Q: What does MACE-MPA-0 (machine-learned potential) give for CuCo7Ta4 (space group C2/m)?
A: The cell volume is 307.4 Å³ and the number of formula units Z is 2.

Q: What does rev-vdW-DF2 give for Bi2SnSb2Te7 (space group P3m1)?
A: The cell volume V is 400.8 Å³ and the number of formula units Z is 1.